DFT results

Formula & Symmetry & Theory & Result \\
\hline
Y$_{3}$CoRh & P2$_{1}$/m & r2SCAN & N(E$_{F}$) 0.68 per eV per atom \\
Mg3In2Se6 & C2/m & r2SCAN & bulk modulus K 50 GPa \\